First-principles data

Al$_8$Fe$_9$Y$_2$ [R$\bar{3}$m] by r2SCAN meta-GGA => normalized volume derivative of the magnetic moment, (V/M)(dM/dV) 1.40, bulk modulus 117 GPa
Ti$_2$C [P$\bar{3}$m1] by r2SCAN meta-GGA => magnetization M 0.0 μB/atom